Computed values

We ran r²SCAN on Cs3Ba2Mg3I13 in P63/m and found that its cell volume V is 2040 Å³, its number of atoms in the cell is 42 and its volume per atom is 48.56 Å³.
We ran GGA-PBEsol on Mn3PtAs in P-4m2 and found that its cell volume V is 87.91 Å³, its number of atoms in the cell is 5 and its volume per atom is 17.58 Å³.
We ran EAM (force field) on Ta3Pd in Cmmm (remark: doubtful: it relaxed to a cell whose proportions differ from the given one's by over 8%) and found that its cell volume V (8 atoms) is 141.1 Å³ and its volume per atom is 17.64 Å³.
We ran r²SCAN on ThPtAl₄ in Cmcm, #63 and found that its cell volume V (24 atoms) is 458.6 Å³.
When Ca2Mn3Ge2 in Pmma is calculated with GGA-PBE, the cell volume V is 286.0 Å³ and the number of atoms in the cell is 14.
When GeIn in Pm3̄m, #221 is calculated with SevenNet-0 (machine-learned potential), the cell volume V is 46.82 Å³ and the number of formula units Z is 1.
When Ti₄AlC₂Se in P6̄m2, #187 is calculated with PET-MAD-S 1.6 (machine-learned potential), the cell volume V (8 atoms) is 109.6 Å³.
When Ba₂RuCuN in P4/mmm, #123 is calculated with GGA-PBEsol, the cell volume V is 118.6 Å³ and the number of atoms in the cell is 5.